[r2SCAN] Ir1 Pd2 Sn4 [R-3m, rhombohedral]: wavelength (dip in reflectance) = 670 nm, reflectance (dip in reflectance) = 51 %
[r2SCAN+U] Fe1 Ge2 O9 Sr3 [P-3m1, trigonal]: wavelength (dip in reflectance) = 700 nm, reflectance (dip in reflectance) = 6 %
[r2SCAN] Ca3 Cu4 Ga4 [I-43m, cubic]: wavelength (dip in reflectance) = 600 nm, reflectance (dip in reflectance) = 57 %
[r2SCAN] Ge1 Mg1 Y1 [I4/mmm, tetragonal]: wavelength (dip in reflectance) = 410 nm, reflectance (dip in reflectance) = 39 %
[r2SCAN] Bi1 C1 Sc3 [Pm-3m, cubic]: wavelength (dip in reflectance) = 490 nm, reflectance (dip in reflectance) = 29 %
[r2SCAN+rVV10] Y4GaPTe2 [P2/m]: wavelength (dip in reflectance) = 600 nm, reflectance (dip in reflectance) = 30 %
[r2SCAN] Ge3 Sr2 Zn1 [Fmmm, orthorhombic]: wavelength (dip in reflectance) = 610 nm, reflectance (dip in reflectance) = 34 %
[r2SCAN] Ir1 Rh1 Ru1 Ti1 [Pmmm, orthorhombic]: wavelength (dip in reflectance) = 720 nm, reflectance (dip in reflectance) = 60 %
[r2SCAN] IrGa3 [Cmcm]: wavelength (dip in reflectance) = 490 nm, reflectance (dip in reflectance) = 46 %
[r2SCAN] Au1 Cu2 Si1 [Pnma, orthorhombic]: wavelength (dip in reflectance) = 700 nm, reflectance (dip in reflectance) = 53 %
[r2SCAN] Al3 In1 Pt4 Sr2 [P-4m2, tetragonal]: wavelength (dip in reflectance) = 400 nm, reflectance (dip in reflectance) = 37 %
[r2SCAN+rVV10] Fe3GeTe2 [P63/mmc]: wavelength (dip in reflectance) = 610 nm, reflectance (dip in reflectance) = 48 %
[r2SCAN] Mg14ZrZn [P-6m2]: wavelength (dip in reflectance) = 520 nm, reflectance (dip in reflectance) = 75 %
[r2SCAN] SrMg2Pt4Ge4 [I-42m]: wavelength (dip in reflectance) = 430 nm, reflectance (dip in reflectance) = 41 %
[r2SCAN] In2 Ni3 S2 [R-3m, rhombohedral]: wavelength (dip in reflectance) = 420 nm, reflectance (dip in reflectance) = 36 %
[r2SCAN] Li7 Mg1 [Fm-3m, cubic]: wavelength (dip in reflectance) = 400 nm, reflectance (dip in reflectance) = 58 %
[r2SCAN+rVV10] Ba1 Bi1 Sb1 [Cmcm, orthorhombic]: wavelength (dip in reflectance) = 410 nm, reflectance (dip in reflectance) = 33 %
[r2SCAN] Al6 Au2 Ba2 Ge3 [I4mm, tetragonal]: wavelength (dip in reflectance) = 660 nm, reflectance (dip in reflectance) = 44 %
[r2SCAN+rVV10] Rh1 Si1 Sr1 [P4/nmm, tetragonal]: wavelength (dip in reflectance) = 420 nm, reflectance (dip in reflectance) = 30 %
[r2SCAN] Hf1 Mg1 Pd1 Pt1 [F-43m, cubic]: wavelength (dip in reflectance) = 420 nm, reflectance (dip in reflectance) = 31 %
[r2SCAN] Ba2 Nb5 O9 [P4/mmm, tetragonal]: wavelength (dip in reflectance) = 450 nm, reflectance (dip in reflectance) = 22 %
[r2SCAN] Ru1 Sn2 Y2 [Ibam, orthorhombic]: wavelength (dip in reflectance) = 480 nm, reflectance (dip in reflectance) = 41 %
[r2SCAN] Au4 Nb1 Zn1 [P4/mmm, tetragonal]: wavelength (dip in reflectance) = 470 nm, reflectance (dip in reflectance) = 52 %
[r2SCAN] Al2 Si1 U1 [P4/mmm, tetragonal]: wavelength (dip in reflectance) = 420 nm, reflectance (dip in reflectance) = 50 %
[r2SCAN] Mg3Ru2ZnSn3 [P-62m]: wavelength (dip in reflectance) = 520 nm, reflectance (dip in reflectance) = 47 %
[r2SCAN] Y4PtSe3 [Cmmm]: wavelength (dip in reflectance) = 410 nm, reflectance (dip in reflectance) = 21 %
[r2SCAN] Cr1 Pt2 Rh5 [I4/mmm, tetragonal]: wavelength (dip in reflectance) = 410 nm, reflectance (dip in reflectance) = 71 %
[r2SCAN] Dy2Zn17 [R-3m]: wavelength (dip in reflectance) = 600 nm, reflectance (dip in reflectance) = 58 %
[r2SCAN] Al3 Ir2 Ni1 Sc3 [P-62m, hexagonal]: wavelength (dip in reflectance) = 580 nm, reflectance (dip in reflectance) = 51 %
[r2SCAN] Co7Ir [Fm-3m]: wavelength (dip in reflectance) = 440 nm, reflectance (dip in reflectance) = 58 %
[r2SCAN] Ba1 Pd1 Sn2 Zn1 [P4/nmm, tetragonal]: wavelength (dip in reflectance) = 470 nm, reflectance (dip in reflectance) = 42 %
[r2SCAN] SrPtAuAl5 [Imm2]: wavelength (dip in reflectance) = 670 nm, reflectance (dip in reflectance) = 50 %